Computed values

Calculations on YMg2Ag2 (I4/mmm) with r2SCAN yield an energy above the convex hull of 58 meV per atom, a cohesive energy E_c of 2.85 eV atom⁻¹, a density of states at the Fermi energy of 0.56 per eV per atom, a bare Sommerfeld coefficient of 6.65 mJ/(mol K²) and a theoretical density of 5.30 g/cc.